DFT results

Q: What does r2SCAN+U give for hexagonal CaNiO3 (space group #194)?
A: The magnetic moment is 0.00 μB/atom.

Task: estimate the RPBE result for hexagonal Sn3Y5 (space group #193).
Answer: magnetic moment 0.00 μB/atom